With PBEsol, we obtain for Ta6Pt7 in R-3m a C33 of 478.2 GPa, a C44 of 35.28 GPa and a Poisson's ratio ν_H in the Hill approximation of 0.357.

Calculations on Zr3TaN in Pm-3m with PET-OMAD-S (machine-learned potential) yield a lowest zone-center optical phonon frequency (negative if imaginary) of 114.0 cm⁻¹.

With r²SCAN and r²SCAN+rVV10, we obtain for Mg3In2Se6 in R3, no. 146 a maximum Pockels coefficient r_max of 2.87 pm/V, a maximum electro-optic figure of merit n³r of 35.0 pm/V and a maximum electro-optic figure of merit n³r/ε (ε along the field) of 3.94 pm/V.

Calculations on PbVF6 in P-1, no. 2 with r²SCAN+U yield a m_h* at 7° from [111] of 1.9 m0, a hole effective mass m_h* at 9° from [100] of 2.7 m0 and a m_h* at 11° from [01−1] of 25 m0.

With r²SCAN+rVV10, we obtain for Na2PaU2Se6 in C2/m, no. 12 an effective density of states in the valence band at 300 K of 8.7e+20 cm⁻³, a ΔE to next VB (same spin) of 0.00 eV and a splitting between the highest spin-up and highest spin-down valence states of 2.10 eV.

Calculations on Zr5Bi in P-62m with r²SCAN yield a volume-normalised absorption cross-section of a small spherical particle in water over 400–700 nm of 12 μm²/μm³ and a volume-normalised absorption cross-section of a small spherical particle in water over 700–1350 nm of 3.8 μm²/μm³.

With r²SCAN, we obtain for the (001) face of RbBF4 (rubidium fluoroborate) in Pnma, no. 62 (outermost layer F, subsurface F and Rb, from the bulk band edges) a surface ionization potential of 9.31 eV.

With PBE0 with 17% exact exchange, we obtain for Mg2HgSe3 in P3m1, no. 156 (share: 17) an E_g (PBE0, α = 17%) of 1.57 eV.

Calculations on a substitutional O impurity at the P site in ordered CdSn0.5Si0.5P2 in I-4, no. 82 with r²SCAN with HSE06 band edges (remark: further charges may be stable) yield a transition level (-/+) above E_v of 0.96 eV and a transition level (-/+) below E_c of 0.99 eV.

Calculations on BaPdGe3 in I4mm, no. 107 with r²SCAN+rVV10 yield a shear modulus of 41 GPa and a Young's modulus of elasticity of 104 GPa.

Calculations on CaAg2As2 in P-3m1 with PBEsol yield a V/N of 21.4 Å³/atom.

With r²SCAN+rVV10, we obtain for Ba2BiFeS5 in Pnma, no. 62 a 11 component of the elastic stiffness tensor in Voigt notation of 75.6 GPa, a 12 component of the elastic stiffness tensor in Voigt notation of 21.7 GPa, a 13 component of the elastic stiffness tensor in Voigt notation of 15.7 GPa, a 22 component of the elastic stiffness tensor in Voigt notation of 74.9 GPa, a 23 component of the elastic stiffness tensor in Voigt notation of 35.5 GPa and a 33 component of the elastic stiffness tensor in Voigt notation of 43.4 GPa.